First-principles data

According to DFT-r2SCAN, monoclinic Sc6SbP2S3 (C2/m, monoclinic) has a worst-axis resistivity scaling figure of merit ρ0 × λ of 31.2 ×10⁻¹⁶ Ω m².
At the DFT-r2SCAN level, orthorhombic LaGeF (Cmcm, orthorhombic) shows a worst-axis resistivity scaling figure of merit ρ0 × λ of 419 ×10⁻¹⁶ Ω m².
At the DFT-r2SCAN level, tetragonal LaAu2Al4Si (P4/nmm, tetragonal) shows a worst-axis resistivity scaling figure of merit ρ0 × λ of 38.1 ×10⁻¹⁶ Ω m².
According to DFT-r2SCAN, tetragonal Ta2RhB2 (P4/mbm, tetragonal) has a worst-axis resistivity scaling figure of merit ρ0 × λ of 18.6 ×10⁻¹⁶ Ω m².
According to r2SCAN+U, Ag2MnO2(PO4) (C2/m) has a worst-axis resistivity scaling figure of merit ρ0 × λ of 465 ×10⁻¹⁶ Ω m² and a transport spin polarisation of 100 %.
According to DFT-r2SCAN, SmCrB4 (Pbam) has a worst-axis resistivity scaling figure of merit ρ0 × λ of 217 ×10⁻¹⁶ Ω m².
According to DFT-r2SCAN, tetragonal ScNi2RuC (P4/mmm, tetragonal) has a worst-axis resistivity scaling figure of merit ρ0 × λ of 20.9 ×10⁻¹⁶ Ω m².
According to DFT-r2SCAN, Y8InSn5 (I-4) has a worst-axis resistivity scaling figure of merit ρ0 × λ of 53.7 ×10⁻¹⁶ Ω m².
At the DFT-r2SCAN level, orthorhombic Y2Pt5Cu5 (Pmmm, orthorhombic) shows a worst-axis resistivity scaling figure of merit ρ0 × λ of 19.3 ×10⁻¹⁶ Ω m².
According to DFT-r2SCAN, Sc4BiPSe2 (P2/m) has a worst-axis resistivity scaling figure of merit ρ0 × λ of 32.1 ×10⁻¹⁶ Ω m².
According to DFT-r2SCAN, Y4Ga2S (C2/m) has a worst-axis resistivity scaling figure of merit ρ0 × λ of 91.6 ×10⁻¹⁶ Ω m².
At the DFT-r2SCAN level, triclinic La13Au2 (P-1, triclinic) shows a worst-axis resistivity scaling figure of merit ρ0 × λ of 40.9 ×10⁻¹⁶ Ω m².
At the DFT-r2SCAN level, orthorhombic MgZrRh (Pnma, orthorhombic) shows a worst-axis resistivity scaling figure of merit ρ0 × λ of 20.0 ×10⁻¹⁶ Ω m².
At the DFT-r2SCAN level, tetragonal LuAu2 (I4/mmm, tetragonal) shows a worst-axis resistivity scaling figure of merit ρ0 × λ of 16.3 ×10⁻¹⁶ Ω m².
At the DFT-r2SCAN level, hexagonal Sc2Ru3Si (P63/mmc, hexagonal) shows a worst-axis resistivity scaling figure of merit ρ0 × λ of 18.3 ×10⁻¹⁶ Ω m² and a transport spin polarisation of -30 %.
At the DFT-r2SCAN level, V2RhAu (P4/mmm) shows a worst-axis resistivity scaling figure of merit ρ0 × λ of 10.5 ×10⁻¹⁶ Ω m².